DFT results

SrHg (110)/Cu (111), lattice match 4
functional: r²SCAN+rVV10
work of separation: 2.07 J m⁻²
shortest nearest-neighbor distance across the interface: 2.58 Å
interfacial contact potential: -1.93 eV